First-principles data

DFT (r2SCAN) run on ordered Ba0.75Ca0.25F2 (space group I4/mmm, #139), T = 300 K finished: cutoff frequency for 50% of the phonon heat transport = 40 cm-1, cutoff frequency for 90% of the phonon heat transport = 108 cm-1
DFT (r2SCAN) run on DyPS4(213) (space group I4_1/acd, #142), terminated by S (out of PS) over 2 S, S, 2 S, 2 Dy, P (out of PS) and P3S3 (remark: 4f levels left out) finished: occupied surface-state energy relative to the VBM = 0.17 eV, isotropic surface stress f (tensile positive) = 0.0 N/m
MVS run on Al2PAs (space group P-6m2), (11-20) surface, 9.1 Å film finished: surface EA = 4.1 eV
DFT (r2SCAN) run on TiNi2In5 (space group I4/mmm, #139) finished: electric field gradient Vzz at Ti = -0.69 ×10²¹ V/m², quadrupole asymmetry parameter for titanium = 0.00, absolute value of eQV_zz/h at the titanium nucleus = 4.11 MHz, Ti NQR frequency ν_NQR (highest line) = 0.880 MHz, electric field gradient Vzz at Ni = 0.31 ×10²¹ V/m², quadrupole asymmetry parameter for nickel = 0.00
MACE-MPA-0 (machine-learned potential) run on TaPdAg (space group I4mm, #107) (remark: without LO-TO splitting) finished: highest Γ-point phonon frequency = 187 cm-1
r2SCAN+rVV10 run on PtAuTe4 (space group C2/m) finished: compression modulus = 61 GPa
r2SCAN+rVV10 run on C14H11N3S2 (space group P-1) finished: E(VB) − E(VB−1) = 0.04 eV
DFT (r2SCAN) run on IrGe2 (space group I4/mcm, #140) finished: real relative permittivity (n² − k²) at 633 nm = 1.0, dielectric loss factor ε″ at 633 nm wavelength = 17
r2SCAN+rVV10 run on film of RuO2 (110) on Y3TaO7 (110) (remark: this method failed a lab check: work of separation) finished: W_sep = 1.70 J m-2
DFT-PBEsol run on Lu2S2Te (space group Immm, #71) finished: lowest Γ-point phonon frequency excluding acoustic modes (imaginary reported as negative) = 34.46 cm-1
DFT (r2SCAN) run on YMg4Zn (space group Pmma, #51) finished: number of interstitial electrons per formula unit = 0.33
r2SCAN+rVV10 shifted to the HSE06 gap run on Tl2Sn2S5 (space group C2/c, #15) finished: computed absorption onset energy minus bandgap = 0.33 eV, photon energy at which the direct absorption coefficient reaches 10 μm⁻¹ = 2.85 eV, direct absorption coefficient at 589 nm = 0.00 per μm, maximum theoretical PV efficiency for a 0.5-micrometer-thick absorber (direct absorption only) = 13.2 %
DFT (r2SCAN) run on Ta3Ru8Al5 (space group I4/mmm, #139) finished: mass density = 10.86 g/cm^3, ΔE vs. competing phases = 6 meV per atom, E_coh = 6.57 eV per atom, D(EF) = 0.36 per eV per atom
DFT (r2SCAN) run on ordered Ge0.5Si0.5S2(110) (space group I-4, #82), terminated by a half-occupied layer of Ge over S finished: computed surface band gap = 2.09 eV
hybrid DFT (HSE06) run on ThMo6S8 (space group R-3) finished: computed lowest direct bandgap = 1.58 eV, computed band gap in the presence of spin-orbit coupling = 1.39 eV, computed SOC-corrected minimum direct gap = 1.57 eV
r2SCAN+rVV10 run on RbHoSe4 (space group P4/nbm, #125) finished: E(VB) − E(VB−1) = 0.76 eV